Crystal & Space group & System & Method & Remark & Formation enthalpy [eV/atom] & experiment \\
\hline
Mg2TiPd9 & P4/mmm & - & r2SCAN meta-GGA & - & -0.5 & - \\
BaNiPtIn₂ & P4/nmm, tetragonal & - & r2SCAN meta-GGA & - & -0.5 & - \\
Li₂AgAuP₄ & P1, triclinic & m/n superlattice, m = 1, n = 1 & r2SCAN meta-GGA & doubtful: it includes the strain energy of another functional's geometry & -0.3 & - \\
TlAgCu2F8 & I422 & - & r2SCAN+U & - & -1.8 & - \\
ScNi₂B₂ & I4/mmm, tetragonal & - & r2SCAN meta-GGA & - & -0.6 & - \\
Ti₃Co₂Al₃ & P-62m, hexagonal & - & PET-OMat-S (machine-learned potential) & - & -0.5 & - \\
Mg2HfRh3 & P4/mmm & - & r2SCAN meta-GGA & - & -0.8 & - \\
CrCo2In & Fm-3m & - & r2SCAN+rVV10 & - & 0.2 & - \\
CoRuNiAl & P4/nmm, tetragonal & m/n superlattice, m = 1, n = 1 & SevenNet-0 (machine-learned potential) & - & -0.2 & - \\
wolframite-type MgWO₄ & - & - & HSEsol & - & -2.5 & formation enthalpy -345.2 kcal/mol (298 K) \\
FeRuIr₄ & Cmc2₁, orthorhombic & - & r2SCAN meta-GGA & - & 0.0 & - \\
anti-bixbyite Mg₃Sb₂ & - & - & r2SCANh & - & -0.5 & Mg3Sb2 (P-3m1): formation enthalpy -68 kcal/mol \\